Calculations on Ag2Pd9Mn (P4/mmm) with r²SCAN yield a states at the Fermi level per eV per atom of its element (Mn 3d) of 0.12, a states at the Fermi level per eV per atom of its element (Pd 4d) of 0.97 and a states at the Fermi level per eV per atom of its element (Ag 4d) of 0.070.

Calculations on PdLaGeN (P4/nmm) with rev-vdW-DF2 yield a volume of 17 Å³/atom.

Calculations on ordered Ti2In0.5Al0.5N (P-6m2) with r²SCAN yield an interband ε2 (3 eV) of 13 and an interband ε2 (5 eV) of 13.

With r2SCAN with HSE06 band edges, we obtain for an O dopant on a N site (ON) in AlCa3N3 (P21/c) (4e site at (0.34, 0.07, 0.68), most favorable growth conditions for the defect) a formation energy with Fermi level at valence band top (charge +1) of -1.13 eV.

Calculations on NpAcBa2O6 (P21/c) with r2SCAN+U yield a volume of 18 Å³/atom.

Calculations on Bi6Cd4O13 (Amm2) (lattice parameters set to Ca4Bi6O13 values) with r²SCAN yield a mean distance to the nearest neighbour of 2.137 Å and a mean distance from the Cd site to its 7 nearest neighbours of 2.443 Å.

With r²SCAN, we obtain for the marcasite iron ditelluride(100) surface (Pnnm) (top layer Te, then Fe, from the bulk band edges) a surface electron affinity of 4.5 eV.

With r2SCAN+rVV10, we obtain for NaAlTeS (Cc) an energy above hull of 14 meV/atom, a cohesive energy of 3.72 eV/atom, a density of 3.23 g/cm³ and a formation energy with spin-orbit coupling of -1.097 eV/atom.

Calculations on Sr3TeS2 (P-3m1) with r2SCAN+rVV10 yield an energy above hull of 37 meV/atom, a cohesive energy of 4.72 eV/atom, a density of 4.16 g/cm³ and a formation energy with spin-orbit coupling of -2.300 eV/atom.

With r2SCAN+rVV10, we obtain for BiCuBaSb (P4/nmm) a unscreened plasma energy of free electrons of 5.20 eV, a least unscreened plasma energy over polarisations of 1.16 eV, a lowest plasmon of 11.84 eV, a sunlight absorbed by an opaque piece of 44 %, a daylight through a 10 nm film of 60 % and a width of hyperbolic range of 0.83 eV.

With r²SCAN, we obtain for Ga2SeTe2 (Cc) (-1.5% biaxial strain parallel to (010)) a lowest optical phonon at the zone centre (negative if imaginary) of 42.06 cm⁻¹, a mean electronic relative permittivity of 8.109 and a long-wavelength refractive index (mean over directions) of 2.848.

Calculations on non-crystalline La0.53Ta0.27Al0.15Hf0.05O1.795 with r2SCAN+rVV10 (remark: a learned potential made the glass; this method failed its lab check; its conductivities tend to be low) yield a Allen-Feldman thermal conductivity at 300 K of 0.695 W/(m K) and a thermal diffusivity at 300 K of 0.320 mm²/s.

Calculations on the Sn vacancy (VSn) in SnHfO4 (Cmmm) with r2SCAN with HSE06 band edges yield an emission width at 300 K (electron capture at charge -3) of 0.74 eV.

With r²SCAN, we obtain for the InPd2(001) surface (Pnma) (film 12.4 angstroms in thickness) a work function of 4.3 eV.

Calculations on MgIn2S4 (Pnma) with r2SCAN+rVV10 yield a density of 4.11 g/cm³ and a cohesive energy of 3.79 eV/atom. Experiment gives MgIn2S4 (spinel, Fd-3m) a density of 4.132 g/cm³ (X-ray density).

With r²SCAN, we obtain for chromium niobate (CrNbO4) (I41md) a density of 5.33 g/cm³, an energy above competing phases of 9 meV/atom and a cohesive energy of 6.25 eV/atom.

With r2SCAN+rVV10, we obtain for ScBaTe3 (Pnma) a mean Bader charge (Ba) of 1.38 e, a mean Bader charge (Sc) of 1.67 e and a mean Bader charge (Te) of -1.02 e.

With HSE, we obtain for the O–vacancy complex (OS–VMo) in 2H-molybdenum disulphide a net spin moment (charge -1) of 1 μB and a net spin moment (charge -2) of 0 μB.

Calculations on CoPt2 (Cmcm) with r²SCAN yield a states at Fermi level with spin-orbit coupling of 0.92 per eV per atom and a cohesive energy with spin-orbit coupling of 5.07 eV/atom.

Calculations on ZnKSbSe3 (P21/m) with r2SCAN+rVV10 yield a computed least direct gap of 1.82 eV and a computed band gap with spin-orbit coupling of 1.59 eV.

With r²SCAN, we obtain for Ti2AgGa (P4/mmm) a volume of 16 Å³/atom.

With HSE, we obtain for ZnAuLaAs2 (P3m1) a computed band gap with spin-orbit coupling of 0.00 eV.

With r2SCAN+rVV10 with HSE06 band edges, we obtain for rhombohedral MoS2 (0001) covered by trigonal B2O3 (01-11) a valence offset (film less substrate) of -4.03 eV and a conduction offset (film less substrate) of 3.07 eV.

With r²SCAN, we obtain for AgNiSr (P21/m) a density of 6.06 g/cm³, an energy above competing phases of 64 meV/atom, a cohesive energy of 3.23 eV/atom and a states at Fermi level of 0.56 per eV per atom.

Calculations on V4MgO10 (P-1) (600 K) with r2SCAN+U yield a frequency below which heat is carried in 100 nm grains (50%) of 87 cm-1 and a frequency below which heat is carried in 100 nm grains (90%) of 251 cm-1.

Calculations on Y3ScZn4 (R-3m) with r²SCAN yield a colour CIELAB (L*) of 75, a colour CIELAB (a*) of 2, a colour CIELAB (b*) of 2 and a colour CIELAB (C*) of 2.

Calculations on La2Pd2SnAs (P-6m2) (at 2 GPa) with HSE yield a density of states within about 0.2 eV of the Fermi level of 0.409 states/eV per atom.

With r²SCAN, we obtain for Ti3WN4 (Pm-3m) a permittivity at 633 nm (ε1) of -17 and a permittivity at 633 nm (ε2) of 4.1.

Calculations on the (11-20) surface of ZnIn4P4S (R3m) (4.1 Å film) with r²SCAN yield a surface ionization energy of 5.6 eV.

With r2SCAN with spin–orbit coupling, we obtain for free carriers (electrons) in calcium scandate (CaSc2O4) (Fd-3m) a highest power factor over relaxation time (300 K) of 7.6 ×10¹⁰ W/(m K² s), a highest power factor over relaxation time (600 K) of 22 ×10¹⁰ W/(m K² s) and a highest power factor over relaxation time (900 K) of 38 ×10¹⁰ W/(m K² s).

Calculations on Pd4La3Ge4 (Immm) with r2SCAN+rVV10 yield a bulk modulus of 105 GPa.

Calculations on AgRh5Sc6 (Immm) with r²SCAN yield an elastic constant (C11) of 206 GPa, an elastic constant (C12) of 109 GPa, an elastic constant (C13) of 94.7 GPa, an elastic constant (C22) of 197 GPa, an elastic constant (C23) of 109 GPa and an elastic constant (C33) of 207 GPa.